Measured properties

[lab-measured] UO2 (Fm-3m, 12 atoms per cell, 294 K): volume of the conventional unit cell = 163.7 Å³